Computed values

[PET-OMAD-S (machine-learned potential)] orthorhombic Ag₃Cu₃SnSb (Pmm2, orthorhombic): cell volume V (Z = 1) = 131.1 Å³
[DFT (PBE)] β-Zr (Im3̄m, cubic): unit cell volume (2 atoms) = 45.68 Å³
[DFT (PBE)] orthorhombic HfMo (Cmmm, orthorhombic): volume of the unit cell (4 atoms) = 73.45 Å³
[DFT (r2SCAN)] orthorhombic HfTi₂Se (Cmcm, orthorhombic): conventional cell volume = 278.2 Å³, number of atoms in the cell = 16
[hybrid DFT (HSE06)] RbH2PO2 (Imm2): unit cell volume (Z = 2) = 203.2 Å³, volume per atom = 16.93 Å³
[DFT (LDA)] Mg2NH (R-3m): unit cell volume (hexagonal axes) = 127.4 Å³, number of atoms in the cell = 12, volume per atom = 10.62 Å³
[r2SCAN+rVV10] CoIn7As8S32 (I-4): unit cell volume = 2395 Å³, number of formula units Z = 2, volume per atom = 24.95 Å³
[r2SCAN+rVV10] tetragonal CaIn₂Te (P4/mmm, tetragonal): volume of the conventional unit cell (Z = 3) = 357.5 Å³